First-principles data

r²SCAN gives NbNiGa (F-43m) a centre of the most intense infrared absorption band of 271 1/cm, an intensity of the strongest IR band of 1512 km/mol, a total infrared absorption intensity of 1529 km/mol and a highest polar LO phonon frequency of 304 1/cm.
PBEsol+U predicts that Ba4Ru3O10 (Cmce) has a centre of the most intense infrared absorption band of 632 1/cm, an intensity of the strongest IR band of 14803 km/mol, a total infrared absorption intensity of 42934 km/mol and a highest polar LO phonon frequency of 745 1/cm.
r²SCAN+U and HSE06 predicts that Sr2YFe3O8 (P4/mmm) has a centre of the most intense infrared absorption band of 309 1/cm, an intensity of the strongest IR band of 4148 km/mol, a total infrared absorption intensity of 12409 km/mol and a highest polar LO phonon frequency of 733 1/cm.
r²SCAN predicts that Hf2InNi2Sb (I-42d) has a centre of the most intense infrared absorption band of 226 1/cm, an intensity of the strongest IR band of 984 km/mol, a total infrared absorption intensity of 1662 km/mol and a highest polar LO phonon frequency of 251 1/cm.
r²SCAN+U+rVV10 and HSE06 predicts that Co(HSeO3)2·2H2O (P21/c) has a centre of the most intense infrared absorption band of 3184 1/cm, an intensity of the strongest IR band of 4050 km/mol, a total infrared absorption intensity of 17254 km/mol and a highest polar LO phonon frequency of 3549 1/cm.
r²SCAN gives hieratite (potassium fluorosilicate) a centre of the most intense infrared absorption band of 732 1/cm, an intensity of the strongest IR band of 1516 km/mol, a total infrared absorption intensity of 2099 km/mol and a highest polar LO phonon frequency of 807 1/cm.
r²SCAN gives Ca3WO6 (R-3) a centre of the most intense infrared absorption band of 356 1/cm, an intensity of the strongest IR band of 3012 km/mol, a total infrared absorption intensity of 9772 km/mol and a highest polar LO phonon frequency of 731 1/cm.
r²SCAN gives Rb2BiWO4(PO4) (Ibca) a centre of the most intense infrared absorption band of 928 1/cm, an intensity of the strongest IR band of 1516 km/mol, a total infrared absorption intensity of 8615 km/mol and a highest polar LO phonon frequency of 1098 1/cm.